| formula | symmetry | theory | result |
|---|---|---|---|
| CaSn3 | Pm-3m | PBE | volume of the unit cell (4 atoms) 109.0 Å³ |
| Ir2S3 | Pbcn | r²SCAN+rVV10 | volume of the unit cell 313.4 Å³; number of atoms in the cell 20; volume per atom 15.67 Å³ |
| Hf2ZrTi3Sn3 | Amm2 | PET-MAD-S 1.6 (machine-learned potential) | volume of the unit cell (18 atoms) 372.6 Å³ |
| LuSn2 | Cmcm | r2SCAN | volume of the unit cell 300.2 Å³; number of atoms in the cell 12; volume per atom 25.02 Å³ |